Computed values

| Crystal | Symmetry | System | Method | Remark | Result |
|---|---|---|---|---|---|
| MgGa4 | I4/mmm | - | r2SCAN meta-GGA | - | magnesium electric field gradient (V_zz) 0.28 ×10²¹ V/m²; EFG asymmetry (Mg) 0.00; Mg quadrupolar coupling constant C_Q (absolute value) 1.35 MHz; highest nuclear quadrupole resonance frequency of magnesium 0.405 MHz |
| film of As2Se3(010) on InN(11-20) | - | - | r²SCAN+rVV10 with HSE06 band edges | - | valence band offset ΔE_v (positive if lower in InN) 0.94 eV; conduction band offset ΔE_c (positive if lower in InN) 2.22 eV |
| Rh2Zn3Sn2 | P63/mmc | - | r2SCAN meta-GGA | - | formation enthalpy -0.36 eV per atom |
| AgCuAl2Se4 | I-4, No. 82 | - | r2SCAN meta-GGA | - | formation enthalpy -0.74 eV per atom |
| TaFeRuIr | Pmmm | - | r2SCAN meta-GGA | metallic, and in good metals electrons carry most of the heat | Pugh ratio (K/G) 2.46; longitudinal sound velocity v_L 5.05 km/s; S-wave velocity V_S 2.59 km/s; v_m 2.91 km/s; θ_D 356 K; amorphous limit of the lattice thermal conductivity 0.96 W/m·K |
| BaLuTe2Br | P4/mmm | - | DFT-LDA | without LO-TO splitting | highest phonon wavenumber at q = 0 (without LO–TO splitting) 235 1/cm |
| La2Ni2Ag | P4/mbm | - | SevenNet-0 (machine-learned potential) | - | single-crystal elastic constant C44 12.21 GPa; Poisson's ratio ν_H in the Hill approximation 0.411; longitudinal sound velocity v_l (polycrystalline) 3.481 km/s; v_t (polycrystal) 1.352 km/s; Debye temperature from elastic wave velocities 163.9 K |
| MnGa2MoO6 | C2/c | - | HSE06 hybrid DFT | - | optical dielectric constant 4.22; index of refraction 2.05; birefringence magnitude 0.169; optical reflectivity at photon energies below E_g 0.119; high-frequency polarizability α_∞ 14.5 Å³ per formula unit |
| Sm(IO3)3 | P21/c | - | r2SCAN meta-GGA | - | Pugh ratio (K/G) 1.65; longitudinal sound velocity v_L 3.31 km/s; S-wave velocity V_S 1.92 km/s; v_m 2.13 km/s; θ_D 252 K; amorphous limit of the lattice thermal conductivity 0.63 W/m·K |
| Ca3AsN(110)/YPO4(100) junction | - | - | r²SCAN+rVV10 | - | separation work 0.792 J/m2; smallest cross-interface atomic separation 2.32 Å; interface dipole -0.574 eV |
| Rb2ZnH4 | Pnma, No. 62 | p-type transport | HSE06 + spin-orbit coupling | - | absolute Seebeck coefficient S(T = 600 K) at doping level N = 1e+18 cm⁻³ 740 μV K⁻¹; absolute Seebeck coefficient S(T = 600 K) at doping level N = 1e+19 cm⁻³ 541 μV K⁻¹; absolute Seebeck coefficient S(T = 600 K) at doping level N = 1e+20 cm⁻³ 343 μV K⁻¹; absolute Seebeck coefficient S(T = 600 K) at doping level N = 1e+21 cm⁻³ 149 μV K⁻¹ |
| CrMn2Rh9 | P4/mmm, No. 123 | - | r2SCAN meta-GGA | - | intraband plasma frequency 4.53 eV; v_F,rms 3.48 ×10⁵ m/s; product of resistivity and mean free path 9.17 ×10⁻¹⁶ Ω m²; minimum unscreened plasma frequency 3.22 eV; largest intraband plasma frequency 5.05 eV; ρλ product along the best axis 7.45 ×10⁻¹⁶ Ω m² |
| Cs3NaAg2As2 | Pm, No. 6 | - | r²SCAN+rVV10 | - | computed VBM–CBM gap 1.13 eV |
| La3GaSe6 | Cmc21, No. 36 | - | r²SCAN+rVV10 | - | energy separation ΔE to the next valence band 0.01 eV |
| ZrGa2 | Imma, No. 74 | - | r2SCAN meta-GGA | - | average Zr Bader charge 1.30 e; average Ga Bader charge -0.65 e |
| Ca2MgPd3Al4 | P-4m2, No. 115 | - | r2SCAN meta-GGA | - | average volume per atom 19.6 A^3/atom |